Formula, Symmetry, Case, Theory, 0–0 transition energy for electron capture starting from charge state 0 [eV], Reorganisation energy λ for electron capture by a centre of charge 0 [eV], Average phonon energy for electron capture in charge state 0 [meV], "Huang–Rhys factor S (lower bound, electron capture, q = 0)", Classical electron capture barrier for charge state 0 [eV], "Free-to-bound emission peak (radiative electron capture, initial q = 0) [eV]"
Sr4SeS3, C2/m, Se-site N, r²SCAN+rVV10 with HSE06 band edges, 1.67, 0.70, 20, 34.5, 0.33, 0.97